Simulation summary

crystal	symmetry	system	functional	remark	result
Tl2NiMnO6	P21/c	carriers: electrons	hybrid DFT (HSE06)	without spin-orbit coupling	least vertical distance from the electrons' band to the next, near its edge, in HSE06 1.07 eV; least vertical distance from the electrons' band to the next, near its edge, in HSE06, up to 5 eV 1.07 eV
PbSnS3	Pnma	carriers: electrons	hybrid DFT (HSE06)	-	least vertical distance from the electrons' band to the next, near its edge, in HSE06 0.00 eV; least vertical distance from the electrons' band to the next, near its edge, in HSE06, up to 5 eV 0.00 eV; limited density-of-states mass of the electrons in HSE06 1.03 mₑ